GeSi3 (space group P3m1, #156)
functional: PET-OMat-S (machine-learned potential)
unit cell volume: 84.59 Å³
number of formula units Z: 1

Cd3LaZr2 (space group P4/mmm, #123)
functional: r2SCAN meta-GGA
unit cell volume (Z = 1): 140.8 Å³

MnCoPd2Ni2 (space group P2/m, #10)
functional: PET-OMat-S (machine-learned potential)
volume of the conventional unit cell (6 atoms): 76.96 Å³

Cu3AsS4 (space group P-43m, #215)
functional: r2SCAN meta-GGA
conventional cell volume (8 atoms): 145.4 Å³

fluorite-type NbH2
functional: WC
volume of the conventional unit cell (Z = 4): 93.00 Å³

BiInSe2 (space group R-3m, #166)
functional: SevenNet-0 (machine-learned potential)
unit-cell volume (hexagonal axes, 12 atoms): 365.7 Å³
volume per atom: 30.47 Å³

B-phase VO2
functional: r2SCAN meta-GGA
unit-cell volume: 270.5 Å³
number of atoms in the cell: 24
volume per atom: 11.27 Å³

CdZn2SeTe2 (space group P3m1, #156)
functional: Stillinger-Weber (force field)
volume of the conventional unit cell (6 atoms): 168.2 Å³